First-principles data

Q: What does r²SCAN give for LiMoRuGa (space group #216)?
A: The E_hull is 0.0 meV atom⁻¹, the E_coh per atom is 4.35 eV per atom, the electronic density of states at the Fermi level N(EF) is 0.05 per eV per atom, the Sommerfeld parameter γ from the bare DOS at EF is 0.52 mJ/(mol K²) and the volumetric mass density is 8.40 g/cc.